Computed values

With r2SCAN meta-GGA, we obtain for Au2Ge4TiZr (space group P4mm) an average net Bader charge per Zr atom of 1.53 e, an average net Bader charge per Ti atom of 1.36 e, an average net Bader charge per Au atom of -0.50 e and an average net Bader charge per Ge atom of -0.47 e.
With WC, we obtain for AsGe2P (space group Amm2) a N(E) within ~0.4 eV of E_F of 0.244 states/eV per atom.